Simulation summary

Within r2SCAN+rVV10, TbB (R$\bar{3}$m) is found to have an exfoliation energy (E$_{exf}$) of 123.48 meV Å⁻².

Ir$_2$AlGaTe$_8$ (P2/m) was studied in r2SCAN+D4, where its exfoliation energy (E$_{exf}$) equals 34.7 meV Å⁻² and its exfoliation energy excluding the vdW contribution equals 19.4 meV Å⁻².

Within r2SCAN+U+rVV10, WCoTeO$_6$ (P2$_1$2$_1$2) is found to have an exfoliation energy (E$_{exf}$) of 37.3 meV Å⁻², an E$_{exf}$ of 55 meV/atom and a monolayer ionization potential of 7.86 eV.

BeBrF (P21/c) was studied in r2SCAN+rVV10, where its exfoliation energy (E$_{exf}$) equals 8.6 meV Å⁻², its E$_{exf}$ equals 24 meV/atom, its E$_{exf}$ (unrelaxed layer) equals 10.6 meV Å⁻² and its monolayer ionization potential equals 7.98 eV.

BeNH (P4/nmm) was studied in r2SCAN+rVV10, where its exfoliation energy (E$_{exf}$) equals 23.8 meV Å⁻², its E$_{exf}$ equals 37 meV/atom, its monolayer ionization potential equals 4.28 eV, its single-layer electron affinity equals 0.52 eV and its layer thickness z$_{max}$ − z$_{min}$ from atomic coordinates equals 3.64 Å.

Sc$_3$Na$_2$Te$_4$ (P$\bar{3}$m1) was studied in r2SCAN+rVV10, where its exfoliation energy (E$_{exf}$) equals 38.3 meV Å⁻² and its exfoliation energy excluding the vdW contribution equals 32.2 meV Å⁻².